DFT results

G0W0+BSE gives pyrite-type GeN2 [Pa-3] a binding energy of the first direct exciton of 0.319 eV, an optical reflectivity at a wavelength of 589 nm of 19.47 % and a n at 589 nm of 2.580.

r2SCAN predicts that GeSi3 [Cmcm] has a lattice parameter a of 7.765 angstrom, a unit-cell parameter b of 10.98 angstrom, a unit cell dimension c of 3.883 angstrom, a crystallographic density D_x of 3.147 g/cm3 and an average nearest-neighbor distance ⟨d_NN⟩ of 2.362 angstrom.